Computed values

formula, symmetry, theory, rms vibrational amplitude of Cl in the a direction at 298 K [angstrom], √⟨u_b²⟩ of Cl at 298 K [angstrom], "root mean square atomic displacement (Cl, ∥ c, 298 K) [angstrom]"
C6H10CdCl4N2, P21/c, r2SCAN+rVV10, 0.158, 0.171, 0.168